First-principles data

Fm-3m BaF2(110) on Im-3m Fe(110) / r²SCAN+rVV10 (remark: an idealized interface; this method failed its lab check) / high-frequency (clamped-ion) inverse interface capacitance: 1.1 m²/F / ΔEOT in the optical (ion-clamped) limit: 0.4 Å
film of cubic C(111) on WN(0001) / r²SCAN+rVV10 (remark: an idealized interface; this method failed its lab check) / high-frequency (clamped-ion) inverse interface capacitance: -3.0 m²/F / ΔEOT in the optical (ion-clamped) limit: -1.0 Å